DFT results

When hexagonal AsBrHg3S4 (No. 186) is calculated with GGA-PBEsol, the formation energy is -0.23 eV per atom.
When tetragonal As2Ca4S (No. 122) is calculated with r²SCAN, the highest polar longitudinal frequency is 279 cm-1.
We ran r2SCAN with HSE06 band edges on Nb-site Ti (TiNb) in tetragonal AsNbO5 (No. 85) (remark: further charges may be stable) and found that its emission width at 300 K (electron capture at charge 0) is 0.80 eV.
We ran r2SCAN+rVV10 on non-crystalline 53.8Ga2O3·46.2SiO2 (remark: a learned potential made the glass; this method failed its lab check; its conductivities tend to be low) and found that its Allen-Feldman thermal conductivity (600 K) is 0.813 W/(m K).
When tetragonal I4NaTe (No. 119) is calculated with r2SCAN+rVV10, the interband ε2 (3 eV) is 12 and the interband ε2 (5 eV) is 0.21.
We ran PBEsol+U on Ni2ScSbO6 (R3) and found that its strongest infrared line is 407 cm-1, its strongest infrared line's intensity is 1836 km/mol, its total infrared intensity is 7630 km/mol and its highest polar longitudinal frequency is 697 cm-1.
We ran r²SCAN on tetragonal MoRu3Zr4 (No. 123) and found that its field gradient Vzz (Mo) is 5.34 ×10²¹ V/m², its field gradient's asymmetry (Mo) is 0.01, its quadrupole coupling size (Mo) is 2.84 MHz and its highest NQR line (Mo) is 0.851 MHz.
We ran r²SCAN on trigonal Ba6PtRh2 (No. 162) and found that its states at the Fermi level per eV per atom of its element (Ba 5d) is 0.47, its states at the Fermi level per eV per atom of its element (Rh 4d) is 0.11 and its states at the Fermi level per eV per atom of its element (Pt 5d) is 0.052.